Simulation summary

PET-OMat, harmonic (on a structure that the potential relaxed and DFT didn't) gives NaFe4S4 (P1) (element: Fe) an edge ratio ν_high/ν_low of the lowest-lying vibrational band gap predicted by an ML potential (1 for a gapless spectrum) of 1.23, a zero-point vibrational energy (ZPVE) from a machine-learning interatomic potential of 48.1 meV atom⁻¹, a S_vib (298 K, MLIP) of 230.4 J/(mol K), a constant-volume heat capacity C_V at 298 K (MLIP, harmonic approximation) of 193.5 J/(mol K) and an iron phonon band centre from a machine-learned interatomic potential of 253 cm⁻¹.
PET-MAD, harmonic (on a structure that the potential relaxed and DFT didn't) predicts that monoclinic C3H3N3Cl4 (C2) has an edge ratio ν_high/ν_low of the lowest-lying vibrational band gap predicted by an ML potential (1 for a gapless spectrum) of 1.22, a zero-point vibrational energy (ZPVE) from a machine-learning interatomic potential of 148.9 meV atom⁻¹, a S_vib (298 K, MLIP) of 260 J/(mol K) and a constant-volume heat capacity C_V at 298 K (MLIP, harmonic approximation) of 176 J/(mol K).
a learned potential, harmonic, on a structure that the potential relaxed and DFT didn't predicts that tetragonal lithium borohydride (LiBH4) (P42/mnm) has an edge ratio ν_high/ν_low of the lowest-lying vibrational band gap predicted by an ML potential (1 for a gapless spectrum) of 1.82, a zero-point vibrational energy (ZPVE) from a machine-learning interatomic potential of 193.1 meV atom⁻¹ and a S_vib (298 K, MLIP) of 60.6 J/(mol K). Experimentally, LiBH4 (Pnma) has a standard entropy of 75.9 J/(mol K) (298 K).
a learned potential, harmonic, on a structure that the potential relaxed and DFT didn't predicts that orthorhombic BaSrHf2O6 (barium strontium hafnium oxide) (Cmcm) has an edge ratio ν_high/ν_low of the lowest-lying vibrational band gap predicted by an ML potential (1 for a gapless spectrum) of 1.16, a zero-point vibrational energy (ZPVE) from a machine-learning interatomic potential of 54.6 meV atom⁻¹ and a S_vib (298 K, MLIP) of 247 J/(mol K).
PET-MAD, harmonic, on a structure that the potential relaxed and DFT didn't predicts that rhombohedral PbBi2Po2Te2 (R-3m) has an edge ratio ν_high/ν_low of the lowest-lying vibrational band gap predicted by an ML potential (1 for a gapless spectrum) of 1, a zero-point vibrational energy (ZPVE) from a machine-learning interatomic potential of 13.1 meV atom⁻¹ and a S_vib (298 K, MLIP) of 378.7 J/(mol K).
a learned potential, harmonic, on a structure that the potential relaxed and DFT didn't gives monoclinic LaSeBrO4 (C2/m) an edge ratio ν_high/ν_low of the lowest-lying vibrational band gap predicted by an ML potential (1 for a gapless spectrum) of 1.1, a zero-point vibrational energy (ZPVE) from a machine-learning interatomic potential of 62.7 meV atom⁻¹ and a S_vib (298 K, MLIP) of 189.7 J/(mol K).
a learned potential, harmonic, on a structure that the potential relaxed and DFT didn't gives tetragonal LaPt2AuIn4 intermetallic (P4/mmm) (element: La) an edge ratio ν_high/ν_low of the lowest-lying vibrational band gap predicted by an ML potential (1 for a gapless spectrum) of 1, a zero-point vibrational energy (ZPVE) from a machine-learning interatomic potential of 19.7 meV atom⁻¹, a S_vib (298 K, MLIP) of 358.4 J/(mol K), a lanthanum phonon band centre from a machine-learned interatomic potential of 77 cm⁻¹ and an rms displacement of La along one axis at 298 K from a machine-learned potential of 0.106 Å.
a learned potential, harmonic, on a structure that the potential relaxed and DFT didn't gives CsCaInSe3 (Cmcm) (element: Cs) an edge ratio ν_high/ν_low of the lowest-lying vibrational band gap predicted by an ML potential (1 for a gapless spectrum) of 1.07, a zero-point vibrational energy (ZPVE) from a machine-learning interatomic potential of 23.3 meV atom⁻¹, a S_vib (298 K, MLIP) of 255.6 J/(mol K) and a cesium phonon band centre from a machine-learned interatomic potential of 52 cm⁻¹.
a learned potential, harmonic, on a structure that the potential relaxed and DFT didn't predicts that Pt2BiSb (P-6m2) has an edge ratio ν_high/ν_low of the lowest-lying vibrational band gap predicted by an ML potential (1 for a gapless spectrum) of 1, a zero-point vibrational energy (ZPVE) from a machine-learning interatomic potential of 18.4 meV atom⁻¹ and a S_vib (298 K, MLIP) of 185.2 J/(mol K).
a learned potential, harmonic, on a structure that the potential relaxed and DFT didn't predicts that AgGaSe2 (P-4m2) (element: Ag) has an edge ratio ν_high/ν_low of the lowest-lying vibrational band gap predicted by an ML potential (1 for a gapless spectrum) of 1.1, a zero-point vibrational energy (ZPVE) from a machine-learning interatomic potential of 26.8 meV atom⁻¹, a S_vib (298 K, MLIP) of 160.4 J/(mol K) and a silver phonon band centre from a machine-learned interatomic potential of 79 cm⁻¹. In experiments on AgGaSe2 (I-42d), the standard entropy is 159.6 J/(mol K) (298 K, EMF).
a learned potential, harmonic, on a structure that the potential relaxed and DFT didn't gives tetragonal TiReH3 (titanium rhenium hydride) (P4/nmm) (element: H) an edge ratio ν_high/ν_low of the lowest-lying vibrational band gap predicted by an ML potential (1 for a gapless spectrum) of 3.53, a zero-point vibrational energy (ZPVE) from a machine-learning interatomic potential of 157.8 meV atom⁻¹, a S_vib (298 K, MLIP) of 62.0 J/(mol K), a hydrogen phonon band centre from a machine-learned interatomic potential of 1284 cm⁻¹ and an rms displacement of H along one axis at 298 K from a machine-learned potential of 0.123 Å.
a learned potential, harmonic, on a structure that the potential relaxed and DFT didn't gives monoclinic Nd(OH)3·H2O (P21/m) an edge ratio ν_high/ν_low of the lowest-lying vibrational band gap predicted by an ML potential (1 for a gapless spectrum) of 1.08, a zero-point vibrational energy (ZPVE) from a machine-learning interatomic potential of 188.5 meV atom⁻¹ and a S_vib (298 K, MLIP) of 136 J/(mol K).